Calculated properties

Task: estimate the r2SCAN on a learned potential's paths result for vacancy-mediated iron self-diffusion in C15 HfFe2 (path: the easiest).
Answer: E_mig 1.32 eV

Task: estimate the DFT (r2SCAN) result for Au migration by the interstitial mechanism in HfSiO4 (zircon-type, charge -1) (remark: this method missed its lab check).
Answer: migration energy along the [0 0 1] direction 0.39 eV

Q: What does r2SCAN on a learned potential's paths give for O migration by the vacancy mechanism in Y4MgRh3O12 (P-1) (path: the easiest)?
A: The E_mig is 1.08 eV.

Q: What does DFT (r2SCAN) give for arsenic interstitial migration in zinc-blende ZnTe (F-43m, cubic) (q = +1)?
A: The barrier to long-range migration in three dimensions is 0.73 eV.

Q: What does DFT (r2SCAN) give for tin interstitial migration in anatase TiO2 (I41/amd, tetragonal) (q = +4) (remark: In r2SCAN a form with the displaced host atom further from the guest, or the host further rearranged, lies up to 0.2 eV below the lowest compact form)?
A: The barrier to long-range migration in three dimensions is 1.48 eV.

Task: estimate the hybrid DFT (HSE06) result for helium interstitial migration in diamond-cubic C (q = 0).
Answer: E_mig for diffusion in three dimensions 2.29 eV

Q: What does hybrid DFT (HSE06) give for sulfur interstitial migration in zinc-blende BAs (q = 0) (remark: this method missed its lab check)?
A: The E_mig for diffusion in three dimensions is 1.17 eV.

Q: What does DFT (r2SCAN) give for zirconium-vacancy-assisted migration of zirconium-site hafnium in monoclinic ZrO2 (P21/c, monoclinic) (q = -4)?
A: The migration energy along [0 0 1] is 2.81 eV, the peak energy of the highest guest-atom jump is 2.26 eV, the upper-bound migration barrier for 2D percolation within the (1 0 0) plane is 3.07 eV and the upper limit on E_mig for 3D diffusion is 3.77 eV.

Q: What does hybrid DFT (HSE06) give for oxygen-vacancy-assisted migration of oxygen-site carbon in zircon-type ZrSiO4 (I41/amd, tetragonal) (q = -2)?
A: The barrier to long-range migration in three dimensions is 4.08 eV and the peak energy of the highest guest-atom jump is 4.08 eV.

Task: estimate the DFT (r2SCAN) result for germanium interstitial migration in zinc-blende ZnS (F-43m, cubic) (q = +2) (remark: The lowest form's or the saddle's largest moves, in the smaller cell and then in HSE06, add up to over 0.8 Å, so HSE06's value is less sure).
Answer: barrier to long-range migration in three dimensions 0.45 eV

Task: estimate the DFT (r2SCAN) result for iron interstitial migration in garnet Y3Al5O12 (Ia-3d, cubic) (q = +3, unpaired electrons: 5).
Answer: barrier to long-range migration in three dimensions 0.91 eV